DFT results

Within PBEsol, CaSc2O4 (Pnma) (+4.5% uniaxial strain along [010], other dimensions held) is found to have a theoretical band gap of 3.44 eV. švenekite (CaH4As2O8) was studied in r²SCAN, where its Pugh's ductility index (B/G) equals 1.80, its longitudinal sound velocity equals 4.89 km/s, its speed of sound (transverse waves) equals 2.77 km/s, its average speed of sound equals 3.08 km/s, its Debye temperature equals 413 K and its minimum phonon thermal conductivity equals 1.2 W m⁻¹ K⁻¹. Within r²SCAN+rVV10 with HSE06 band edges, monoclinic TaAs2(20-1) on hexagonal Sc2O2S(0001) (remark: this method failed a lab check: a barrier's change between two metals on one substrate) is found to have an E_c − E_F at the interface of 1.01 eV and an E_F − E_v at the interface of 2.23 eV. Within HSE06, Ba 3d5/2 in scottyite (BaCu2Si2O7) is found to have a VBM-referenced binding energy (BE) of 773.88 eV. PbSnZnSe3 (I4mm) (at 4 GPa) was studied in r²SCAN (remark: doubtful: the average over energy may be far from the value at the Fermi level itself, and can even change the other way), where its DOS near E_F (about ±0.2 eV) equals 0.099 states/eV per atom. Within PBEsol, MgAgVO4 (I-4) (remark: without LO-TO splitting) is found to have a highest Γ-point phonon frequency of 840 1/cm. Ca5Cu2Ag (I4/mcm) was studied in r²SCAN, where its average QTAIM atomic volume of Ca equals 17.9 Å^3, its average QTAIM atomic volume of Cu equals 36.7 Å^3 and its average QTAIM atomic volume of Ag equals 58.3 Å^3. Within r²SCAN+U, angelellite (Fe4O3(AsO4)2) (P-1) (at 300 K) is found to have a lattice thermal conductivity of 6.6 W m⁻¹ K⁻¹, a κ_L (isotopically pure) of 6.6 W m⁻¹ K⁻¹, a lattice thermal conductivity including grain-boundary scattering (100 nm grains) of 4.3 W m⁻¹ K⁻¹, a thermal diffusivity of the lattice of 2.4 mm²/s, a heat capacity at constant volume (C_v) of 2.71 MJ/(m³ K) and a specific-heat-weighted anharmonic phonon linewidth in percent of frequency of 2.1.